Calculated properties

According to Boltzmann equation in PET-MAD, on a structure that the potential relaxed and DFT didn't, Mg2ZnAs2 [I41/acd, #142] (temperature: 300) has an isotropic average of the lattice thermal conductivity κ_l at 300 K from MLP-based BTE calculations of 0.97 W/(m K), a highest principal lattice thermal conductivity at 300 K from the Peierls–Boltzmann equation with a machine-learned force field of 1.11 W/(m K), a lattice thermal conductivity along the least conductive direction at 300 K (BTE, machine-learned potential) of 0.71 W/(m K), a ratio of maximum to minimum directional lattice thermal conductivity at 300 K from the Boltzmann transport equation with a machine learning interatomic potential of 1.57, an isotopically pure mean κ_L at 300 K (MLIP, BTE) of 0.98 W/(m K) and an average phonon linewidth as a percentage of frequency at 300 K from a BTE calculation with a machine learning potential (MLP) of 3.35 %.

At the Boltzmann equation in PET-MAD, on a structure that the potential relaxed and DFT didn't level, TiWO5 [C2/m] (temperature: 300) shows an isotropic average of the lattice thermal conductivity κ_l at 300 K from MLP-based BTE calculations of 6.31 W/(m K), a highest principal lattice thermal conductivity at 300 K from the Peierls–Boltzmann equation with a machine-learned force field of 9.04 W/(m K), a lattice thermal conductivity along the least conductive direction at 300 K (BTE, machine-learned potential) of 4.07 W/(m K), a ratio of maximum to minimum directional lattice thermal conductivity at 300 K from the Boltzmann transport equation with a machine learning interatomic potential of 2.22, an isotopically pure mean κ_L at 300 K (MLIP, BTE) of 6.32 W/(m K) and an average phonon linewidth as a percentage of frequency at 300 K from a BTE calculation with a machine learning potential (MLP) of 3.11 %.